Q: What does r²SCAN+rVV10 give for the NbRhSi (012) surface (space group #62)?
A: The work function φ is 4.41 eV.